DFT results

According to r²SCAN+U, BaCu2(PO4)2·H2O in P212121 has a magnetic moment of 0.00 μB/formula unit. At the DFT (r2SCAN) level, GdNi2Al3 in #191 shows a magnetic moment of 0.00 μB/formula unit. At the DFT (r2SCAN) level, Zr2Fe3Ge in #194 shows a magnetic moment of 4.58 μB/formula unit. At the r²SCAN+rVV10 level, Zn3TeO6 in R3 shows a magnetic moment of 0.00 μB/formula unit. According to r²SCAN+rVV10, Ti2MoTe2 in #139 has a magnetic moment of 0.00 μB/formula unit. According to DFT (r2SCAN), MgCuGa in #74 has a magnetic moment of 0.00 μB/formula unit. According to r²SCAN+U+rVV10, CdI2-type MnI2 has a magnetic moment of 0.00 μB/formula unit. At the DFT (r2SCAN) level, Zr4Ru7As6 in Im-3m shows a magnetic moment of 0.00 μB/formula unit. According to DFT (PBEsol), Sc6Hg2B10Bi in P3m1 has a magnetic moment of 0.00 μB/formula unit. According to DFT-LDA, RuAgCo in #156 (remark: another spin order may be lower) has a magnetic moment of 1.40 μB/formula unit. According to r²SCAN+rVV10, BeSiS3 in #20 has a magnetic moment of 0.00 μB/formula unit. According to vdW-DF-cx, CoTiNi2N in #123 has a magnetic moment of 0.00 μB/formula unit. At the r²SCAN+U level, LaFeF6 in #225 shows a magnetic moment of 0.00 μB/formula unit. At the r²SCAN+rVV10 level, KUI2Br8 in #2 shows a magnetic moment of 1.00 μB/formula unit. According to DFT (r2SCAN), EuAg2Si2 in I4/mmm has a magnetic moment of 0.00 μB/formula unit. At the r²SCAN+rVV10 level, Cu3Te2Se in #59 shows a magnetic moment of 0.00 μB/formula unit. According to DFT (PBEsol), FeTa2O6 in #12 (remark: another spin order may be lower) has a magnetic moment of 4.00 μB/formula unit. At the DFT (PBEsol) level, NpNi2Ge2 in #139 shows a magnetic moment of 0.00 μB/formula unit. According to PW91, Fe3C in #62 has a magnetic moment of 4.98 μB/formula unit. At the DFT (PBE) level, CaYTc4 in #216 shows a magnetic moment of 0.00 μB/formula unit. According to DFT (r2SCAN), Sc2HfAs2 in #127 has a magnetic moment of 0.00 μB/formula unit. According to r²SCAN+rVV10, Ba5Nb4O15 in P-3m1 has a magnetic moment of 0.00 μB/formula unit. At the DFT (PBEsol) level, Cr3Pt4Cu in #123 (remark: not the ground state; doubtful: a reported test of magnetic order or of stability may not show what is said of it) shows a magnetic moment of 1.34 μB/formula unit. At the DFT (r2SCAN) level, delafossite EuCuO2 shows a magnetic moment of 6.0 μB/formula unit. At the DFT (r2SCAN) level, Sr2ThO4 in #55 shows a magnetic moment of 0.00 μB/formula unit. At the r²SCAN+rVV10 level, BaCuP in #198 shows a magnetic moment of 0.00 μB/formula unit. According to DFT (r2SCAN), Sr2NpPuN4 in #10 has a magnetic moment of 7.00 μB/formula unit. According to r²SCAN+rVV10, CsTl2ScCl6 in #216 has a magnetic moment of 0.00 μB/formula unit. At the DFT (r2SCAN) level, RbTlWO4 in #15 shows a magnetic moment of 0.00 μB/formula unit. At the DFT (r2SCAN) level, Sc3B4S in #187 shows a magnetic moment of 0.00 μB/formula unit. At the r²SCAN+rVV10 level, AgAuTe2 in I-42d shows a magnetic moment of 0.00 μB/formula unit. At the r²SCAN+rVV10 level, calcite-type FeBO3 shows a magnetic moment of 0.00 μB/formula unit.